Calculated properties

- manganese cobalt copper telluride (MnCoCu₂Te₄) in P-42m: PBEsol magnetic moment per formula unit 0.00 μB
- barium metaniobate in Fd-3m: r2SCAN magnetic moment per formula unit 0.00 μB
- vanadium tantalum niobium oxide (V₂TaNbO₈) in Imm2: LAK (remark: another spin order may be lower) magnetic moment per formula unit 4.00 μB
- ZrGa in Fm-3m: r2SCAN magnetic moment per formula unit 0.00 μB
- V5Si4 in Pnma: r2SCAN (remark: the magnetic order is undecided) magnetic moment per formula unit 1.46 μB
- Lu6WO12 in R-3: HSE06 magnetic moment per formula unit 0.00 μB
- K₂Fe₃Ge₅O₁₄ in P-1: r2SCAN (remark: another spin order may be lower) magnetic moment per formula unit 4.06 μB
- Sr₃(BO₃)As in P6₃/mmc: PBE magnetic moment per formula unit 0.00 μB
- chromium molybdenum sulfide (Cr₃MoS₆) in R-3: r2SCAN magnetic moment per formula unit 0.00 μB
- DyCd in Pm-3m: r2SCAN (remark: 4f moments left out) magnetic moment per formula unit 0.00 μB
- PbZnB₂O₅ in C2: r2SCAN+rVV10 magnetic moment per formula unit 0.00 μB
- bismuth manganese aluminum oxide (Bi₂MnAlO₆) in Amm2: PBEsol (remark: another spin order may be lower) magnetic moment per formula unit 3.98 μB
- strontium nickel nitride (Sr₂NiN₂) in I4/mmm: r2SCAN magnetic moment per formula unit 0.00 μB
- ScSbO₃ in Pnma: r2SCAN magnetic moment per formula unit 0.00 μB
- Co4Ni3 in Immm: vdW-DF2 magnetic moment per formula unit 8.17 μB
- Cu3Au-type HfRh₃: revPBE+D3 magnetic moment per formula unit 0.00 μB
- Mo-Rh-Co-Cu compound MoRhCoCu in F-43m: HSE06 (remark: not the ground state) magnetic moment per formula unit 1.09 μB
- Fe-Co-Pt-Ni compound Fe₂Co₂PtNi₃ in P4mm: r2SCAN (remark: another spin order may be lower) magnetic moment per formula unit 12.12 μB
- NiGeSe3 in R-3: r2SCAN+rVV10 magnetic moment per formula unit 1.0 μB
- TlBiO₂I in P4/mmm: r2SCAN+rVV10 magnetic moment per formula unit 0.00 μB
- M'-type dysprosium tantalate: HSE03 (remark: other calculations of this phase find no net moment) magnetic moment per formula unit 5.00 μB
- yttrium ruthenium arsenide (YRu₆As₄) in P-6m2: r2SCAN magnetic moment per formula unit 0.00 μB
- V3C2 in R-3m: r2SCAN magnetic moment per formula unit 0.00 μB
- VCl3 in R-3: AM05 (remark: it relaxed far from the starting structure) magnetic moment per formula unit 2.0 μB
- κ-Hf₉W₄S: r2SCAN magnetic moment per formula unit 0.00 μB
- molybdenum chromium boride (Mo₂CrB₆) in P6/mmm: r2SCAN magnetic moment per formula unit 0.00 μB
- magnesium manganite in Pm: r2SCAN+U magnetic moment per formula unit 0.00 μB
- MnAl₇Nb₈O₃₁F in Pm: r2SCAN0 (remark: the magnetic order is undecided) magnetic moment per formula unit 5.00 μB
- Fe₂In₂O₅(OH)₂ in P-3m1: r2SCAN magnetic moment per formula unit 0.00 μB
- rock-salt gadolinium arsenide: vdW-DF-cx magnetic moment per formula unit 6.99 μB
- Mg₄HfZrFe₂Rh₈ in I4/mmm: r2SCAN (remark: another spin order may be lower) magnetic moment per formula unit 8.60 μB
- L21 Cu2ZnAl in Fm-3m: r2SCAN magnetic moment per formula unit 0.00 μB